compound & space group & theory & result \\
\hline
Sr6Pb2SO & Fm-3m & MACE-MPA-0+D3(BJ) (machine-learned potential) & volume of the unit cell (Z = 4) 1214 Å³ \\
CsH$_2$N & P2$_1$/m, no. 11 & SG4 & cell volume 141.1 Å³; number of atoms in the cell 8 \\